With r2SCAN, we obtain for tetragonal Cu$_{2}$RuGa (space group No. 123) an abs(C$_{Q}$) for Ru of 98.5 MHz, a maximum ruthenium nuclear quadrupole resonance (NQR) frequency of 29.6 MHz, a principal EFG component V$_{zz}$ at the Ga site of 6.96 ×10²¹ V/m², an EFG asymmetry parameter η at the Ga site of 0.00, an abs(C$_{Q}$) for Ga of 28.8 MHz and a maximum gallium nuclear quadrupole resonance (NQR) frequency of 14.4 MHz. With r²SCAN+rVV10, we obtain for schmitterite (UTeO$_{5}$) a m$_{h}$* along c of 1.6 m_e, a m*$_{h}$,b of 4.9 m_e and a m$_{h}$* (∥ a) of 5.9 m_e.